DFT-r2SCAN gives ordered Ba0.75Sr0.25O in Cmmm a ΔHf of -2.84 eV atom⁻¹.

DFT-r2SCAN gives Y3In2Ga2 in C2/m a ΔHf of -0.66 eV atom⁻¹.

PET-MAD-S 1.6 (machine-learned potential) gives AuSbTe2 in Cmmm a ΔHf of 0.00 eV atom⁻¹.

DFT (LDA) predicts that CaFeIrGe2 in I-4m2 has a ΔHf of -0.56 eV atom⁻¹.

DFT-r2SCAN gives Ca8Au2Zn in Cm a ΔHf of -0.34 eV atom⁻¹.

DFT-r2SCAN gives Zr2NbAl2 in P4/mbm a ΔHf of -0.35 eV atom⁻¹.

r2SCAN+D4 gives monoclinic NaSbS2 in C2/c a ΔHf of -0.81 eV atom⁻¹.

DFT-HSE06 predicts that TiRhSi in Pnma (remark: doubtful: it includes the strain energy of another functional's geometry) has a ΔHf of -1.14 eV atom⁻¹.

DFT-HSE06 predicts that Sr2Ca2NF5 in Immm has a ΔHf of -3.21 eV atom⁻¹.

DFT-r2SCAN gives HfCoSn in P-62m a ΔHf of -0.38 eV atom⁻¹.

r2SCAN+rVV10 predicts that Al2SeF4 in Fmmm has a ΔHf of -3.08 eV atom⁻¹.

r2SCAN+rVV10 gives the random-alloy phase of Hf0.9Zr0.1Se3 in P2_1/m a ΔHf of -1.18 eV atom⁻¹.